DFT results

At the r2SCAN level, rhombohedral GdYO2 (R-3m) shows an E_form of -3.09 eV/atom.
According to r2SCAN, LiSrC3O3N3 (C2/c) has a conduction-band density-of-states effective mass of 4.4 m0, a N_C (300 K) of 2.3e+20 cm^-3, an energy separation to the next conduction band of 0.04 eV, a hole mass of 6.0 m0, a hole density-of-states effective mass of 9.2 m0 and a 300 K effective density of valence-band states N_V of 7e+20 cm^-3.
According to r2SCAN shifted to the HSE06 gap, Ba3Ga2O6 (I4/mmm) has a calculated excess of the optical onset over the energy gap of 0.52 eV, a threshold energy for direct absorption of 10 per micrometer of 4.27 eV, a direct optical absorption coefficient α at λ = 589 nm of 0.00 per μm and an ideal PCE at 0.5 μm absorber thickness (direct transitions only) of 4.1 %.
At the r2SCAN level, Sc3AuZn2 (P4/mmm) shows a PDOS(E_F) of scandium 3d orbitals per eV per atom of Sc of 0.98, a PDOS(E_F) of gold 5d orbitals per eV per atom of Au of 0.077 and a PDOS(E_F) of zinc 3d orbitals per eV per atom of Zn of 0.018.